compound  symmetry  functional  result
V5Si2O13  #1  r2SCAN+U  volume of the unit cell (Z = 1) 210.4 Å³; volume per atom 10.52 Å³
Er2CuGe6  Amm2  r²SCAN  cell volume (18 atoms) 342.2 Å³
NaSmTe2  R-3m  r2SCAN+rVV10  unit cell volume (hexagonal axes) 388.1 Å³; number of atoms in the cell 12; volume per atom 32.34 Å³
MoSbO5  #7  r2SCAN+rVV10  cell volume (56 atoms) 702.8 Å³
RhSn2  Pnma  MACE-MPA-0 (machine-learned potential)  volume of the conventional unit cell (12 atoms) 246.0 Å³; volume per atom 20.50 Å³
Sc3Co8Sn  P3m1  r²SCAN  unit cell volume (12 atoms) 165.4 Å³; volume per atom 13.78 Å³
YScS2  #166  r²SCAN  unit cell volume (hexagonal axes) 232.4 Å³; number of atoms in the cell 12
Sr3NiC6  P63/m  r²SCAN  unit cell volume (20 atoms) 393.4 Å³
ordered Hf0.75Ti0.25C  #65  PBEsol  unit cell volume (16 atoms) 187.1 Å³; volume per atom 11.70 Å³
Rh2AuGe  #123  PET-OMat-S (machine-learned potential)  cell volume V (4 atoms) 61.12 Å³; volume per atom 15.28 Å³
PbGe2SSe2  #44  r²SCAN  unit cell volume (12 atoms) 300.0 Å³
MnPd8  #139  r²SCAN  unit cell volume 268.3 Å³; number of atoms in the cell 18; volume per atom 14.91 Å³
CaNi2PdZn2  P-3m1  HSE03  conventional cell volume 97.60 Å³; number of formula units Z 1; volume per atom 16.27 Å³
LiAu6Cd  #123  PBEsol  unit-cell volume 133.6 Å³; number of formula units Z 1; volume per atom 16.69 Å³
LaYO3  Imma  r²SCAN  unit-cell volume 309.2 Å³; number of atoms in the cell 20
Pb4Hg2Se5Te  P-3m1  rVV10  unit-cell volume 353.8 Å³; number of atoms in the cell 12; volume per atom 29.48 Å³
Y2BAlN4  #25  PBE  unit cell volume (Z = 1) 101.1 Å³
rorisite (CaFCl)  P4/nmm  r2SCAN+rVV10  conventional cell volume (Z = 2) 101.1 Å³
SrTh2SiBiSb  #156  r2SCAN+rVV10  cell volume V (Z = 1) 195.8 Å³
CaScNi  #63  r²SCAN  unit cell volume (12 atoms) 290.5 Å³
Cr2RuB12  Pnnm  r²SCAN  unit cell volume 228.9 Å³; number of formula units Z 2
MnSc2TaN4  #63  r²SCAN  conventional cell volume 336.3 Å³; number of formula units Z 4
WMoN2  #156  PET-OMAD-S (machine-learned potential)  volume of the conventional unit cell 45.99 Å³; number of formula units Z 1; volume per atom 11.50 Å³
TaNbIr2Sn2  #6  r²SCAN  unit-cell volume 476.2 Å³; number of atoms in the cell 24